DFT results

rhombohedral NaLiHfTeO6 (R3) was studied in DFT (r2SCAN), where its conventional cell volume (hexagonal axes) equals 367.4 Å³ and its number of formula units Z equals 3. hexagonal Rh-In compound Rh3In (P6_3/mmc) was studied in hybrid DFT (HSE06), where its conventional cell volume (8 atoms) equals 119.4 Å³ and its volume per atom equals 14.93 Å³. Within DFT-PBE, monoclinic GeSiN2O (Cm) is found to have a conventional cell volume (Z = 4) of 261.8 Å³. tetragonal V-Mo compound V7Mo (P4/mmm) was studied in MS0, where its conventional cell volume equals 108.4 Å³ and its number of formula units Z equals 1. Within r2SCAN+rVV10, monoclinic Fe2ScSbS5 (P2_1/c) is found to have a conventional cell volume of 692.6 Å³ and a number of formula units Z of 4. triclinic NiTiSiO5 (P-1) was studied in r2SCAN+U, where its conventional cell volume equals 334.7 Å³, its number of formula units Z equals 4 and its volume per atom equals 10.46 Å³. Within PET-OMat-S (machine-learned potential), hexagonal indium bismuthide (P6_3/mmc) is found to have a conventional cell volume of 128.1 Å³ and a number of formula units Z of 2. stishovite (silicon dioxide) was studied in DFT-PBE, where its conventional cell volume (Z = 2) equals 48.27 Å³.